DFT results

Within HSE06+D3, C2H8N2 in P21/c, no. 14 (at 2 GPa) is found to have a calculated direct gap E_g,dir of 6.042 eV.

Ta2TiMoSi4 in Pmm2, no. 25 (+1% uniaxial strain along [010]) was studied in SevenNet-l3i5 (machine-learned potential), where its average volume per atom equals 16 Å³/atom.